Calculated properties

HISS predicts that hexagonal CrWPt6 [P-6m2] (remark: another spin order may be lower) has a net moment of 4.84 μB per formula unit.
r2SCAN+rVV10 gives β-chromium(II) diphosphate a net moment of 0.00 μB/formula unit.
r2SCAN gives monoclinic Ba6IrGa [Pm] a net moment of 0.00 μB/formula unit.
HSE06 predicts that tetragonal CrNiN2 [I-42d] (remark: doubtful) has a total spin moment of 0.00 μB/formula unit.
r2SCAN predicts that monoclinic Nb2Ni7 [C2/m] has a net magnetic moment per formula unit of 0.00 μB.
r2SCAN predicts that cubic V2MoRe [Fm-3m] has a total magnetic moment per formula unit of 0.00 μB.
r2SCAN+U+rVV10 gives rhombohedral K3Co2Br8 [R-3m] a total magnetic moment of 0.00 μB/formula unit.
r2SCAN predicts that MgZn [Pmma] has a total spin moment of 0.00 μB/formula unit.